{"formula": "rhombohedral AcBr₆Na₂Tl", "sg": "R3", "xc": "r2SCAN+rVV10", "in-plane (ab) hole effective mass [m_0]": 3.3, "m*h,∥c [m_0]": 14}
{"formula": "monoclinic Ca₂NiO₆Pt", "sg": "C2/m", "xc": "r2SCAN+U", "elastic modulus c55 [GPa]": 55.8, "elastic modulus c66 [GPa]": 20.5, "elastic modulus c15 [GPa]": -12.9, "elastic modulus c35 [GPa]": -19.4}
{"formula": "cubic Mg₆NiO₈", "sg": "Fm3̄m", "case": "neutral point defect v_O, site 24e at 0.23 0 0, O-rich", "xc": "r2SCAN+U", "remark": "may be in an excited spin state", "E_form [eV]": 3.66}
{"formula": "glassy Hf–Si–O–N (30.3 at.% Hf, 5.4 at.% Si, 50.2 at.% O and 14.1 at.% N)", "xc": "r2SCAN+rVV10", "remark": "a learned potential made the glass; this method failed its lab check; its conductivities tend to be low", "Allen-Feldman thermal conductivity at 300 K [W/(m·K)]": 0.763, "α(300 K) [mm²/s]": 0.317}
{"formula": "orthorhombic Pd₄Pt₃Ti", "sg": "Immm", "xc": "r²SCAN", "modulus of rigidity [GPa]": 81.1, "Young's modulus (Y) [GPa]": 216, "Poisson's ratio": 0.33, "density [g cm⁻³]": 14.7, "B [GPa]": 215, "elastic anisotropy (universal index)": 0.56}
{"formula": "MgO2", "sg": "Pa-3", "case": "electrons", "xc": "r2SCAN with spin–orbit coupling", "Seebeck coefficient S at T = 300 K and doping concentration 1e+18 cm⁻³ [μV/K]": -826, "Seebeck coefficient S at T = 300 K and doping concentration 1e+19 cm⁻³ [μV/K]": -627, "Seebeck coefficient S at T = 300 K and doping concentration 1e+20 cm⁻³ [μV/K]": -429, "Seebeck coefficient S at T = 300 K and doping concentration 1e+21 cm⁻³ [μV/K]": -234}
{"formula": "monoclinic C₆H₄CsNO₃", "sg": "P2₁/c", "case": "point defect Cl_O, site 4e at 0.14 0.49 0.16", "xc": "DD-RSH-CAM", "(+/0) level relative to the valence band maximum [eV]": 2.86, "(+/0) level's depth below the conduction band minimum [eV]": 2.71, "(0/−) level relative to the valence band maximum [eV]": 4.89, "(0/−) level's depth below the conduction band minimum [eV]": 0.69}
{"formula": "orthorhombic AlB₂FeMn", "sg": "Amm2", "xc": "r²SCAN", "E_f [eV per atom]": -0.36}
{"formula": "Ta5SnB2", "sg": "I4/mcm", "xc": "r²SCAN", "imaginary part of the interband dielectric function at 0.5 eV": 33, "imaginary part of the interband dielectric function at 0.75 eV": 37, "imaginary part of the interband dielectric function at 1 eV": 39, "imaginary part of the interband dielectric function at 1.25 eV": 30, "imaginary part of the interband dielectric function at 1.5 eV": 27, "imaginary part of the interband dielectric function at 2 eV": 22}
{"formula": "monoclinic NbNiO₄", "sg": "C2/m", "xc": "HSE03", "calculated Eg [eV]": 0.00}
{"formula": "NaBaH3", "sg": "Pnma", "xc": "HSE06", "remark": "with a line 66% as strong at 59 cm⁻¹", "ω of the strongest Raman line (ω > 50 cm⁻¹, HSE06) [cm^-1]": 542}
{"formula": "Y2NiZnSi2", "sg": "Pmm2", "case": "at 7.5 GPa", "xc": "GGA-PBEsol", "remark": "doubtful: it relaxed to a cell whose proportions differ from the given one's by over 8%", "softest optical mode frequency at q = 0 (negative if unstable) [cm^-1]": 126.5}
{"formula": "monoclinic CoMg₂Na₃O₆", "sg": "C2/m", "xc": "r2SCAN+U", "E_f [eV per atom]": -1.91}
{"formula": "triclinic Ba₂Na₂O₂S₄U", "sg": "P1̄", "case": "point defect F_O, in the growth that favours it most", "xc": "r2SCAN with HSE06 band edges", "ΔEf(q = +1) with the Fermi energy at the VBM [eV]": -0.53, "ΔEf(q = 0) with the Fermi energy at the VBM [eV]": 0.36}
{"formula": "Cu3Au-type Ni₃Sn", "xc": "PBEsol+SOC", "density of states N(E) averaged over approximately EF ± 0.2 eV [states/eV per atom]": 0.699}
{"formula": "triclinic Au₂Pd₄Sn", "sg": "P1", "xc": "r²SCAN", "mean net atomic charge of Pd from Bader analysis [e]": -0.13, "mean net atomic charge of Au from Bader analysis [e]": -0.19, "mean net atomic charge of Sn from Bader analysis [e]": 0.88}
{"formula": "gadolinium aluminum garnet (GdAG)", "case": "aluminum 2p3/2 core state", "xc": "HSE06", "electron binding energy with the valence band edge Ev taken as zero [eV]": 70.46}
{"formula": "BaAg2SnSe2S2", "sg": "C2", "xc": "r2SCAN+rVV10 and r2SCAN", "remark": "signs depend on the cell's orientation", "piezoelectric stress constant (e14) [C/m²]": 0.03, "piezoelectric stress constant (e16) [C/m²]": -0.14, "piezoelectric stress constant (e21) [C/m²]": -0.22, "piezoelectric stress constant (e22) [C/m²]": 0.06, "piezoelectric stress constant (e23) [C/m²]": 0.08, "piezoelectric stress constant (e25) [C/m²]": -0.02}
{"formula": "orthorhombic GePd₃Y₄", "sg": "Pmm2", "xc": "r²SCAN", "DOS at EF [per eV per atom]": 0.68}
{"formula": "TaCrAlC", "sg": "P63mc", "case": "(10-10) surface, 12.9 Å film", "xc": "AM05", "remark": "doubtful", "work function Φ [eV]": 3.77}
{"formula": "trigonal Al₈BaSc₃", "sg": "P3m1", "xc": "PET-OMat-S (machine-learned potential)", "E_f [eV per atom]": -0.33}
{"formula": "B2 NiMn", "sg": "Pm-3m", "case": "+3% uniaxial strain along [111]", "xc": "HSE06", "net magnetic moment μ [Bohr magnetons per atom]": 2.50}
{"formula": "orthorhombic SnS(100) with a trigonal TiSe₂(0001) overlayer", "xc": "r2SCAN+rVV10 with HSE06 band edges", "remark": "this method failed a lab check: a barrier's change between two metals on one substrate", "φBn [eV]": 1.16, "φBp [eV]": 0.0654}
{"formula": "rhombohedral Bi₂Cs₂HgK₂", "sg": "R3̄m", "xc": "r2SCAN+rVV10", "dNN(Hg–Bi) [Å]": 2.75, "dNN(K–Bi) [Å]": 3.50, "dNN(Cs–Hg) [Å]": 3.88}
{"formula": "LaPtI", "sg": "P213", "xc": "r²SCAN", "average volume per atom [Å^3/atom]": 32.0}
{"formula": "NiAs-type BaO", "sg": "P63/mmc", "case": "(10-12) surface, ending in Ba over 2 O, from the bulk band edges", "lab value": "BaO (Fm-3m): surface electron affinity = 0.57 eV", "xc": "r²SCAN", "conduction band minimum below the vacuum level [eV]": 0.40}
{"formula": "monoclinic Au₄Ga₂Y₃", "sg": "C2/m", "xc": "r²SCAN", "modulus of rigidity [GPa]": 41.3, "Young's modulus (Y) [GPa]": 109, "Poisson's ratio": 0.32, "density [g cm⁻³]": 10.5, "B [GPa]": 94.9, "elastic anisotropy (universal index)": 0.36}
{"formula": "tetragonal AlFe₃Ni₁₂", "sg": "P4/mmm", "xc": "r²SCAN", "magnetization [T]": 1.13, "spin polarization ratio at the Fermi level [%]": -47}
{"formula": "monoclinic Ca₂IrNi₂", "sg": "C2/c", "xc": "r²SCAN", "Fermi-level DOS including spin-orbit effects [per eV per atom]": 0.60, "atomisation energy per atom including spin-orbit effects [eV per atom]": 4.17}
{"formula": "rhombohedral S₇SeTa₃W", "sg": "R3m", "xc": "HSE06", "magnitude of the largest Ta magnetic moment within atomic spheres [μB]": 0.36}
{"formula": "triclinic iron pyroborate (Fe₂B₂O₅)", "sg": "P1̄", "xc": "r2SCAN+U", "modulus of rigidity [GPa]": 42.3, "Young's modulus (Y) [GPa]": 115, "Poisson's ratio": 0.35, "density [g cm⁻³]": 3.88, "B [GPa]": 119, "elastic anisotropy (universal index)": 1.7}
{"formula": "tetragonal FeInPt₂", "sg": "P4/mmm", "xc": "GGA-PBEsol", "remark": "not the ground state", "softest optical mode frequency at q = 0 (negative if unstable) [cm^-1]": 76.60}